Calculated properties

Sr2PtGe2 (C2/m)
functional: r2SCAN meta-GGA
Sr 4d PDOS at EF (states/eV/Sr atom): 0.35
Pt 5d PDOS at EF (states/eV/Pt atom): 0.32
Ge 4s PDOS at EF (states/eV/Ge atom): 0.026
Ge 4p PDOS at EF (states/eV/Ge atom): 0.49

Ca2MgS3 (P-3m1)
functional: r2SCAN meta-GGA
conduction-band effective mass parallel to the ab plane: 0.45 m_e
c-axis electron effective mass: 0.50 m_e

K3Lu2As3 (P21/m)
functional: r2SCAN+rVV10
formation energy from the elements: -0.96 eV/atom

GaSiSe3 (C2/m)
functional: r2SCAN+rVV10
Vzz at the Ga nucleus: -5.56 ×10²¹ V/m²
EFG asymmetry parameter η at the Ga site: 0.01
absolute value of eQV_zz/h at the gallium nucleus: 23.0 MHz
max. NQR freq. (Ga): 11.5 MHz
Vzz at the Si nucleus: -0.55 ×10²¹ V/m²
EFG asymmetry parameter η at the Si site: 0.16

Zr3AlGe5 (Amm2)
functional: r2SCAN meta-GGA
formation energy from the elements: -0.64 eV/atom

BaSnTeO6 (P-31c), electron carriers
functional: HSE06 + SOC
thermoelectric power (TEP) at 600 K with doping of 1e+18 per cubic centimetre: -482 μV/K
thermoelectric power (TEP) at 600 K with doping of 1e+19 per cubic centimetre: -288 μV/K
thermoelectric power (TEP) at 600 K with doping of 1e+20 per cubic centimetre: -120 μV/K

La2InN3 (C2/c)
functional: r2SCAN meta-GGA
Vzz at the In nucleus: 4.55 ×10²¹ V/m²
EFG asymmetry parameter η at the In site: 0.98
absolute value of eQV_zz/h at the indium nucleus: 84.9 MHz
max. NQR freq. (In): 13.0 MHz

Hf5Te4(100) [I4/m] grown on copper(110) [Fm-3m], fit 3
functional: r2SCAN+rVV10
separation work: 1.33 J m⁻²
minimum interfacial distance: 2.52 Å
contact potential difference: -1.14 eV